Computed values

We ran r2SCAN with HSE06 band edges on a strontium interstitial (Srᵢ) in SrZr(PO₄)₂ (space group P-1, no. 2) (remark: further charges may be stable) and found that its transition level above valence band (+2/+1) is 4.88 eV and its transition level below conduction band (+2/+1) is 1.22 eV. We ran DD-RSH-CAM on an oxygen interstitial (Oᵢ) in Sr₃P₆O₆N₈ (space group P-3, no. 147) (remark: further charges may be stable) and found that its transition level above valence band (+1/-2) is 2.17 eV and its transition level below conduction band (+1/-2) is 5.20 eV.